First-principles data

## BaMgSeTe (R3m)
SevenNet-l3i5+D3(BJ) (machine-learned potential) results
cell volume V (hexagonal axes, Z = 3): 356.7 Å³
volume per atom: 29.72 Å³

## magnesium zinc oxide (MgZn2O3) (R3)
SevenNet-0 (machine-learned potential) results
unit cell volume (hexagonal axes): 444.6 Å³
number of formula units Z: 6
volume per atom: 12.35 Å³

## CuCdSe2O6 (P2_1/c)
r2SCAN meta-GGA results
volume of the conventional unit cell (Z = 4): 572.4 Å³

## rock-salt CaS (Fm-3m)
PET-OMat-S (machine-learned potential) results
volume of the conventional unit cell: 186.8 Å³
number of formula units Z: 4

## sodium barium tungsten oxide (NaBa7W8O32) (I-4)
B3LYP results
unit cell volume (96 atoms): 1663 Å³

## rubidium titanium oxide (Rb2TiO3) (Cmce)
r2SCAN meta-GGA results
unit cell volume: 956.6 Å³
number of formula units Z: 8
volume per atom: 19.93 Å³

## MnAl2O4 spinel (Fd-3m)
AM05 results
cell volume V (Z = 8): 551.6 Å³

## platinum telluride (PtTe) (R-3m)
rVV10 results
cell volume V (hexagonal axes): 293.0 Å³
number of formula units Z: 6

## Zr2CoGa3 intermetallic (P6_3/mmc)
r2SCAN meta-GGA results
volume of the conventional unit cell: 191.1 Å³
number of formula units Z: 2
volume per atom: 15.92 Å³

## tantalum niobium nitride (TaNbN2) (P-6m2)
r2SCAN meta-GGA results
conventional cell volume: 43.28 Å³
number of formula units Z: 1
volume per atom: 10.82 Å³

## La2GaAl2Sn intermetallic (Imm2)
r2SCAN meta-GGA results
unit cell volume (Z = 2): 308.6 Å³

## KNaZnO2 (C2/c)
r2SCAN meta-GGA results
unit cell volume (20 atoms): 298.6 Å³
volume per atom: 14.93 Å³

## wolframite-type ScNbO4 (P2/c)
r2SCAN meta-GGA results
unit cell volume: 140.2 Å³
number of formula units Z: 2
volume per atom: 11.69 Å³

## α-NbO2 (I41/a)
HSE06 hybrid DFT results
volume of the unit cell: 1116 Å³
number of formula units Z: 32

## AcOH (R-3m)
r2SCAN+D3(BJ) results
cell volume V (hexagonal axes, 18 atoms): 309.6 Å³

## Hf2CBi (P6_3/mmc)
r2SCAN meta-GGA results
volume of the conventional unit cell: 145.1 Å³
number of formula units Z: 2

## InB2AlP4 (Pm)
GGA-PBEsol results
conventional cell volume: 134.3 Å³
number of atoms in the cell: 8

## CaSiN2 (P212121)
r2SCAN meta-GGA results
conventional cell volume: 190.9 Å³
number of formula units Z: 4

## strontium zirconium selenide (SrZrSe3) (Pnma)
r2SCAN meta-GGA results
cell volume V: 525.0 Å³
number of atoms in the cell: 20

## Zr2CN (C2/m)
GGA-PBEsol results
unit-cell volume (16 atoms): 196.6 Å³

## MgCd3Te2S2 (Fmm2)
r2SCAN meta-GGA results
cell volume V: 941.5 Å³
number of formula units Z: 4

## mercury manganese fluoride (HgMnF6) (R-3)
r2SCAN+rVV10 results
unit cell volume (hexagonal axes, Z = 3): 305.3 Å³
volume per atom: 12.72 Å³

## cesium silver chloride (Cs3Ag2Cl5) (P4/mmm)
GGA-PBE results
cell volume: 294.1 Å³
number of atoms in the cell: 10

## ZrTeSe (P3m1)
r2SCAN+rVV10 results
conventional cell volume: 85.14 Å³
number of formula units Z: 1
volume per atom: 28.38 Å³